When vacancy-ordered double perovskite Cs2PdBr6 [Fm-3m] is calculated with an optimally tuned hybrid (PBE-based, with a spin-orbit correction), the calculated excess of the least direct gap over the band gap, by the optimally tuned hybrid is 0.12 eV. When K2ZnTe2 [I4/mmm] is calculated with an optimally tuned hybrid (PBE-based, with a spin-orbit correction), the calculated excess of the least direct gap over the band gap, by the optimally tuned hybrid is 0.49 eV. We ran an optimally tuned hybrid (PBE-based, with a spin-orbit correction) on ZnBeSe2 [I-42d] and found that its calculated excess of the least direct gap over the band gap, by the optimally tuned hybrid is 0.00 eV. When RbGaSnTe4 [I222] is calculated with an optimally tuned hybrid (PBE-based, with a spin-orbit correction), the calculated excess of the least direct gap over the band gap, by the optimally tuned hybrid is 0.28 eV. When potassium beryllium phosphate (KBePO4) [Pna21] is calculated with an optimally tuned hybrid (PBE-based), the calculated excess of the least direct gap over the band gap, by the optimally tuned hybrid is 0.00 eV, the tuned share of exact exchange at short range is 37.2 % and the spread of the Wannier function that it's tuned on is 1.53 Å². When ikaite (CaCO3·6H2O) is calculated with an optimally tuned hybrid (PBE-based), the calculated excess of the least direct gap over the band gap, by the optimally tuned hybrid is 0.00 eV, the tuned share of exact exchange at short range is 41.7 % and the spread of the Wannier function that it's tuned on is 3.16 Å². When aluminum phosphate (AlPO4) [Fddd] is calculated with an optimally tuned hybrid (PBE-based), the calculated excess of the least direct gap over the band gap, by the optimally tuned hybrid is 0.00 eV, the tuned share of exact exchange at short range is 44.2 % and the spread of the Wannier function that it's tuned on is 3.32 Å². We ran an optimally tuned hybrid (PBE-based, with a spin-orbit correction) on monoclinic copper germanium sulfide and found that its calculated excess of the least direct gap over the band gap, by the optimally tuned hybrid is 0.00 eV.